{"compound": "Co2IrGa3", "space_group": "P4/mmm", "method": "DFT (r2SCAN)", "energy above the ground-state hull [meV per atom]": 40, "E_coh [eV/atom]": 4.46, "density of states at the Fermi level [per eV per atom]": 0.25, "unrenormalized Sommerfeld coefficient γ0 [mJ/(mol K²)]": 3.48, "D_calc [g/cm3]": 11.58, "heat of formation with spin-orbit effects included [eV/atom]": -0.265}